DFT results

## Nb3CrMn2 in P4/mmm, no. 123
DFT-r2SCAN results
energy of cohesion: 4.81 eV/atom
DOS(EF): 0.40 per eV per atom
band-structure Sommerfeld coefficient γ_band: 5.64 mJ/(mol K²)
crystal density: 8.44 g/cc

## Ti2Ni2In in P4/mbm, no. 127, double counting: fixed, bands: r2scan, kelvin: 600
r²SCAN+DMFT at 600 K with a fixed double counting results
percentage of magnetic-ion-derived states at the poorer edge of the DMFT gap Eg, reported as 0 if Eg is zero or set by a wide band: 0.00 %
electronic heat capacity coefficient by DMFT: 7.0 mJ/(mol K²)

## Ti2Ag3 in P4/nmm, no. 129
PBEsol+DMFT results
linear specific heat coefficient γ: 17.715 mJ/(mol K²)

## Ba2MgPd4In3 in P-4m2, no. 115
DFT-r2SCAN results
energy above the hull (EAH): 42 meV/atom
energy of cohesion: 3.59 eV/atom
DOS(EF): 0.55 per eV per atom
band-structure Sommerfeld coefficient γ_band: 13.0 mJ/(mol K²)
crystal density: 7.23 g/cc

## TmPdSn in P-62m, no. 189
DFT-r2SCAN results
heat capacity at constant volume (50 K): 35.4 J/(mol K)
heat capacity at constant volume (100 K): 59.7 J/(mol K)
heat capacity at constant volume (200 K): 70.5 J/(mol K)
heat capacity at constant volume (298 K): 72.9 J/(mol K)
heat capacity at constant volume (600 K): 74.4 J/(mol K)
heat capacity at constant volume (1000 K): 74.7 J/(mol K)

## CoNi2B in Cmcm, no. 63
PBEsol+DMFT results
linear specific heat coefficient γ: 22.040 mJ/(mol K²)

## ZrV2N3 in R32
PBEsol+DMFT results
linear specific heat coefficient γ: 10.746 mJ/(mol K²)

## W2Pt4Ni3 in C2/m
PBEsol+DMFT results
linear specific heat coefficient γ: 11.277 mJ/(mol K²)

## AgCu4CoSn2 in Pmm2
PBEsol+DMFT results
linear specific heat coefficient γ: 23.464 mJ/(mol K²)

## CaLaOsO6 in P312, no. 149
DFT-r2SCAN results
energy above the hull (EAH): 62 meV/atom
energy of cohesion: 5.77 eV/atom
DOS(EF): 0.43 per eV per atom
band-structure Sommerfeld coefficient γ_band: 9.09 mJ/(mol K²)
crystal density: 5.88 g/cc
formation energy with SOC: -2.314 eV/atom

## ordered AgTe0.5SeS0.5 in Cc, no. 9
r²SCAN+rVV10 results
heat capacity at constant volume (50 K): 37.5 J/(mol K)
heat capacity at constant volume (100 K): 57.3 J/(mol K)
heat capacity at constant volume (200 K): 69.0 J/(mol K)
heat capacity at constant volume (298 K): 72.0 J/(mol K)
heat capacity at constant volume (600 K): 74.1 J/(mol K)
heat capacity at constant volume (1000 K): 74.7 J/(mol K)

## U3Co2Ge7 in Cmmm, no. 65
DFT-r2SCAN results
energy above the hull (EAH): 0.0 meV/atom
energy of cohesion: 4.81 eV/atom
DOS(EF): 0.40 per eV per atom
band-structure Sommerfeld coefficient γ_band: 11.4 mJ/(mol K²)
crystal density: 10.21 g/cc
formation energy with SOC: -0.398 eV/atom

## Hf2Si3 in P-4m2, no. 115
r²SCAN, harmonic results
ω_upper/ω_lower of the lowest phonon gap (r2SCAN, 1 if none): 1.26
zero-point energy (r2SCAN): 42.1 meV/atom
vib. entropy (298 K, r2SCAN): 141.0 J/(mol K)

## ordered Ga0.75Al0.25N in Cm, no. 8
DFT-r2SCAN results
phonon contribution to the entropy (T = 50 K): 0.8 J/(mol K)
phonon contribution to the entropy (T = 100 K): 5.4 J/(mol K)
phonon contribution to the entropy (T = 200 K): 17.2 J/(mol K)
phonon contribution to the entropy (T = 298 K): 28.8 J/(mol K)
phonon contribution to the entropy (T = 600 K): 56.8 J/(mol K)
phonon contribution to the entropy (T = 1000 K): 80.4 J/(mol K)

## BaBe2(BO3)2 in Fddd, no. 70
DFT-r2SCAN results
phonon contribution to the entropy (T = 50 K): 13 J/(mol K)
phonon contribution to the entropy (T = 100 K): 43 J/(mol K)
phonon contribution to the entropy (T = 200 K): 102 J/(mol K)
phonon contribution to the entropy (T = 298 K): 157 J/(mol K)
phonon contribution to the entropy (T = 600 K): 293 J/(mol K)
phonon contribution to the entropy (T = 1000 K): 415 J/(mol K)

## amorphous Ti0.83Pb0.17Ox
r²SCAN+rVV10 results
remark: a learned potential made the glass
lattice vibrational entropy at 300 K: 2.37 k_B per atom
zero-point energy per atom: 69.9 meV/atom

## TiRhCoPb in R3m, no. 160, in the TiRhCoSn lattice
PBEsol+DMFT results
linear specific heat coefficient γ: 30.676 mJ/(mol K²)

## La2Ni3IrSb4 in P-4m2
DFT-r2SCAN results
energy above the hull (EAH): 33 meV/atom
energy of cohesion: 4.63 eV/atom
DOS(EF): 0.51 per eV per atom
band-structure Sommerfeld coefficient γ_band: 12.0 mJ/(mol K²)
crystal density: 9.10 g/cc
formation energy with SOC: -0.714 eV/atom

## Fe5Ga in Cmmm, no. 65
DFT-r2SCAN results
energy above the hull (EAH): 23 meV/atom
energy of cohesion: 4.43 eV/atom
DOS(EF): 0.52 per eV per atom
band-structure Sommerfeld coefficient γ_band: 7.32 mJ/(mol K²)
crystal density: 7.99 g/cc

## amorphous W0.33Ni0.25P0.25B0.17
DFT-r2SCAN results
remark: a learned potential made the glass
lattice vibrational entropy at 300 K: 3.20 k_B per atom
zero-point energy per atom: 49.5 meV/atom

## Ca4ScSe5 in I4/mmm, no. 139
r²SCAN+rVV10 results
energy above the hull (EAH): 46 meV/atom
energy of cohesion: 4.85 eV/atom
DOS(EF): 0.22 per eV per atom
band-structure Sommerfeld coefficient γ_band: 5.1 mJ/(mol K²)
crystal density: 4.08 g/cc

## Cu2SnF8 in C2/m, no. 12
DFT-r2SCAN results
heat capacity at constant volume (50 K): 52 J/(mol K)
heat capacity at constant volume (100 K): 120 J/(mol K)
heat capacity at constant volume (200 K): 197 J/(mol K)
heat capacity at constant volume (298 K): 231 J/(mol K)
heat capacity at constant volume (600 K): 262 J/(mol K)
heat capacity at constant volume (1000 K): 270 J/(mol K)

## Ti2V2Ni in I4/mmm, no. 139
DFT-r2SCAN results
energy above the hull (EAH): 0.0 meV/atom
energy of cohesion: 4.85 eV/atom
DOS(EF): 1.06 per eV per atom
band-structure Sommerfeld coefficient γ_band: 12.50 mJ/(mol K²)
crystal density: 6.07 g/cc

## KAuF4 in I4/mcm, no. 140
DFT-r2SCAN results
phonon contribution to the entropy (T = 50 K): 29.4 J/(mol K)
phonon contribution to the entropy (T = 100 K): 72.0 J/(mol K)
phonon contribution to the entropy (T = 200 K): 139.2 J/(mol K)
phonon contribution to the entropy (T = 298 K): 187.2 J/(mol K)
phonon contribution to the entropy (T = 600 K): 283.2 J/(mol K)
phonon contribution to the entropy (T = 1000 K): 357.6 J/(mol K)

## BaLa2Ag3 in P4/mmm
DFT-r2SCAN results
energy above the hull (EAH): 23 meV/atom
energy of cohesion: 3.33 eV/atom
DOS(EF): 0.89 per eV per atom
band-structure Sommerfeld coefficient γ_band: 12.60 mJ/(mol K²)
crystal density: 6.88 g/cc

## Ru3PtAl4(11-20) surface in R-3m, no. 166, 6.3-Å-thick slab
PBEsol+DMFT results
linear specific heat coefficient γ: 14.576 mJ/(mol K²)

## YMgAu in P-62m
DFT-r2SCAN results
energy above the hull (EAH): 0.0 meV/atom
energy of cohesion: 3.82 eV/atom
DOS(EF): 0.70 per eV per atom
band-structure Sommerfeld coefficient γ_band: 4.95 mJ/(mol K²)
crystal density: 7.58 g/cc
formation energy with SOC: -0.770 eV/atom

## Ni9PdPt2 in P4/mmm, no. 123
DFT-r2SCAN results
energy above the hull (EAH): 14 meV/atom
energy of cohesion: 4.83 eV/atom
DOS(EF): 1.26 per eV per atom
band-structure Sommerfeld coefficient γ_band: 35.8 mJ/(mol K²)
crystal density: 11.97 g/cc
formation energy with SOC: -0.047 eV/atom

## Co7Sn in Fm-3m, no. 225
PBEsol+DMFT results
linear specific heat coefficient γ: 121.92 mJ/(mol K²)

## CuIrSiS4 in Imma
DFT-r2SCAN results
heat capacity at constant volume (50 K): 22.4 J/(mol K)
heat capacity at constant volume (100 K): 65.8 J/(mol K)
heat capacity at constant volume (200 K): 125.3 J/(mol K)
heat capacity at constant volume (298 K): 149.1 J/(mol K)
heat capacity at constant volume (600 K): 167.3 J/(mol K)
heat capacity at constant volume (1000 K): 172.2 J/(mol K)

## Ca2HfS4 in Cmmm, no. 65
DFT-r2SCAN results
heat capacity at constant volume (50 K): 34.3 J/(mol K)
heat capacity at constant volume (100 K): 90.3 J/(mol K)
heat capacity at constant volume (200 K): 143.5 J/(mol K)
heat capacity at constant volume (298 K): 159.6 J/(mol K)
heat capacity at constant volume (600 K): 170.8 J/(mol K)
heat capacity at constant volume (1000 K): 172.9 J/(mol K)

## Sr6AlRu2O12 in C2/m, no. 12
DFT-r2SCAN results
energy above the hull (EAH): 1 meV/atom
energy of cohesion: 5.53 eV/atom
DOS(EF): 0.28 per eV per atom
band-structure Sommerfeld coefficient γ_band: 14.1 mJ/(mol K²)
crystal density: 5.59 g/cc